With PET-OMat-S (machine-learned potential), we obtain for AuAgSr₂O₄ (#12) a minimum optical phonon frequency ω_min at the Γ point (imaginary modes negative) of 51.72 cm⁻¹.

Calculations on FeMoO4 (C2) with r²SCAN+U yield an atomic volume of 13.1 Å^3/atom.

Calculations on Ga incorporated on the Al sublattice complexed with an O self-interstitial in corundum (Al₂O₃) with hybrid DFT (HSE06) (remark: the host may rearrange around Ga_Al–O_i(+2); the host may rearrange around O_i(+2)) yield a binding energy E_b for p-type limit, E_F = E_v (isolated defects minus complex) of 0.05 eV.

Calculations on B20 RuGe (#198) with CHGNet 0.3.0 (machine-learned potential) yield an atomic volume of 14.5 Å^3/atom.

With DFT (r2SCAN), we obtain for ordered VMnFeGe₀.₅Si₀.₅ (#115) an avg. Bader vol. (V) of 9.0 Å3, an avg. Bader vol. (Mn) of 11.1 Å3, an avg. Bader vol. (Fe) of 11.6 Å3, an avg. Bader vol. (Ge) of 13.3 Å3 and an avg. Bader vol. (Si) of 12.3 Å3.

Calculations on CuAl2SbO6 (C2/m) with r²SCAN+rVV10 yield a formation enthalpy of -2.16 eV per atom.

Calculations on Ti₂MgCaO₆ (#146) with DFT (r2SCAN) yield an unsigned quadrupole coupling constant (QCC) of Mg of 0.071 MHz and a highest Mg NQR frequency of 0.021 MHz.

With r²SCAN+rVV10, we obtain for the orthorhombic YGe₃(010)/orthorhombic Sb₂Se₃(100) interface (remark: this method failed a lab check: work of separation) an ideal work of separation of 1.69 J/m².

Calculations on Zr₄N₃ (#12) with DFT (r2SCAN) yield an unscreened plasma frequency of 3.97 eV, a Fermi-surface rms average of v_F of 4.83 ×10⁵ m/s, a bulk resistivity × electron mean free path of 15.9 ×10⁻¹⁶ Ω m², a min. plasma freq. of 3.29 eV, a ħω_p (max) of 4.32 eV and a product of resistivity and electron mean free path along the most favourable axis of 13.1 ×10⁻¹⁶ Ω m².

With DFT (r2SCAN), we obtain for Al₅Si (#65) an elastic stiffness C11 of 127 GPa, an elastic stiffness C12 of 83.3 GPa, an elastic stiffness C13 of 63.2 GPa, an elastic stiffness C22 of 127 GPa, an elastic stiffness C23 of 72.6 GPa and an elastic stiffness C33 of 134 GPa.

Calculations on chalcopyrite AlAgS₂ with DFT (r2SCAN) yield a ρ_calc of 3.90 g/cm³, a ΔE vs. competing phases of -80 meV atom⁻¹ and a cohesive energy of 4.00 eV per atom. In the lab, it shows a density of 3.94 g/cm³ (chalcopyrite).

Calculations on NdLa₃O₄Se₃ (#38) with r²SCAN shifted to the HSE06 gap (remark: 4f levels left out) yield a theoretical absorption onset energy minus bandgap of 0.06 eV, a direct absorption onset at α = 10 μm⁻¹ of 2.42 eV, a direct-transition absorption coefficient α(589 nm) of 0.00 per μm and a limiting efficiency of a 0.5-micrometre-thick solar cell based on the direct absorption spectrum of 15.3 %.

With r²SCAN+rVV10, we obtain for the fcc Pt(100)/spinel Co₃O₄(100) interface a shortest distance across the interface of 1.96 Å and an interface dipole potential of 0.193 eV.

With BEEF-vdW, we obtain for H₃SBr (#160) (+3% uniaxial strain along [1-100], other dimensions held) (remark: doubtful: it relaxed to a cell whose proportions differ from the given one's by over 8%; without LO-TO splitting) a highest-frequency Γ mode without LO–TO splitting of 2194 cm⁻¹.

With DFT (r2SCAN), we obtain for Fe₃Tl₂S₄ (#72) (remark: With all its spins parallel, the crystal lies 136 meV per spin above this order in r2SCAN, which is far more than in the model. So its spins don't follow the model, and none of these values can be relied on) a Curie–Weiss temperature of -176 K.

Calculations on HfCuSi2 (P4/nmm) with DFT (r2SCAN) yield a Fermi-level density of states of 0.34 per eV per atom.

Calculations on Ni₂HfLaSi₂ (#164) with DFT (r2SCAN) yield an elastic stiffness C11 of 247 GPa, an elastic stiffness C12 of 72.3 GPa, an elastic stiffness C13 of 76.6 GPa, an elastic stiffness C33 of 183 GPa, an elastic stiffness C44 of 62.5 GPa and an elastic stiffness C14 of 15.0 GPa.

With r²SCAN+rVV10, we obtain for MoCu₂S₄ (#121) an out-of-plane distance between a layer's outermost nuclei of 2.58 Å, a lattice strain on going from bulk to free-standing monolayer of 0.0 %, an interlayer distance in the bulk crystal of 5.04 Å and a shortest interatomic distance between layers of 3.65 Å.

With r²SCAN+rVV10, we obtain for C₁₂H₁₆N₂O₄ (#2) an E_hull of 249 meV atom⁻¹, a cohesive energy of 4.67 eV per atom and a ρ_calc of 1.45 g/cm³.

Calculations on GaY₄PS₂ (#10) with DFT (r2SCAN) yield a bulk resistivity times mean free path along the axis where the product is largest of 44.1 ×10⁻¹⁶ Ω m².

Calculations on CuNpPO (#129) (+2.4% uniaxial strain along [001]) with DFT (PBEsol) yield a DOS within ~0.2 eV of E_F of 1.335 states/eV per atom, a spin polarisation near the Fermi level of 95.25 %, a highest spin magnetic moment among all atomic sites of 3.195 μB, an E(ε) − E(0) of 3.373 meV atom⁻¹ and a stress along the uniaxial loading direction (positive for tension) of 3.496 GPa.

Calculations on MnMgLaGe₂ (#119) with DFT (r2SCAN) yield an elastic stiffness C11 of 140 GPa, an elastic stiffness C12 of 36.6 GPa, an elastic stiffness C13 of 42.6 GPa, an elastic stiffness C33 of 126 GPa, an elastic stiffness C44 of 58.8 GPa and an elastic stiffness C66 of 58.7 GPa.

Calculations on W incorporated on the Zr site in ZrSiO₄ glass with hybrid DFT (HSE06) (remark: this method missed its lab check; a learned potential made the glass; only 3 of 6 sites gave a value) yield a standard deviation of the site distribution of vertical levels for the 0 to -1 transition, referenced to the valence band top of 0.37 eV.

With r²SCAN+rVV10, we obtain for PdCo₂La₆ (#162) a formation enthalpy of -0.09 eV per atom.

Calculations on Rh incorporated on the Si site in SiO₂ glass (mean over sites) with hybrid DFT (HSE06) (remark: this method missed its lab check; a learned potential made the glass; HSE06 spreads holes too much in silica) yield a vertical trap level above the valence band edge for q = -1 → 0 of 2.40 eV, a vertical trap depth below the conduction band edge for q = -1 → 0 of 5.10 eV, a vertical trap level above the valence band edge for q = -1 → -2 of 7.24 eV, a vertical trap depth below the conduction band edge for q = -1 → -2 of 0.25 eV, a vertical trap level above the valence band edge for q = -2 → -1 of 4.47 eV and a vertical trap depth below the conduction band edge for q = -2 → -1 of 3.02 eV.

With r²SCAN+rVV10, we obtain for HfAlON glass (30.7 at.% Hf, 3.8 at.% Al, 62.2 at.% O and 3.3 at.% N) (remark: a learned potential made the glass; this method failed its lab check; its conductivities tend to be low) a thermal conductivity at 600 K from Allen-Feldman theory of 1.00 W/(m K).

With DFT (r2SCAN), we obtain for Ti incorporated on the Ga sublattice complexed with Zr incorporated on the Ga sublattice in beta-Ga₂O₃ (#12) a (+2/+1) thermodynamic transition level above the valence band edge of 2.59 eV.

Calculations on interstitial H in GeSeS (P21/c) (in the growth that favours it most) with r²SCAN+rVV10 with HSE06 band edges (remark: further charges may be stable) yield a formation energy for E_F in the middle of the band gap of 1.35 eV.

Calculations on AgIr₂Mg₈ (#12) with DFT (r2SCAN) yield a CIELAB lightness L* of 83, a CIELAB a* of -1, a CIELAB b* of 1 and a chroma in the CIE L*a*b* colour space of 2.

Calculations on U₂SmCs₃S₆ (#12) with r²SCAN+rVV10 yield a magnitude of the U spin magnetic moment with spin-orbit coupling, excluding 4f moments of 2.37 μB and a net spin magnetic moment with spin-orbit coupling, excluding 4f moments of 5.71 μB per formula unit.

With sX-LDA, we obtain for the (100) surface plane of AuFrSe (#63) (7.3 Å film) a surface ionization potential of 4.80 eV.

Calculations on ZrPbBr₆ (#12) with r²SCAN+rVV10 yield an effective mass of electrons at an angle of 4° to [101] of 0.86 m_e, an effective mass of electrons at an angle of 5° to [101̄] of 4.9 m_e and an electron effective mass along b of 8.1 m_e.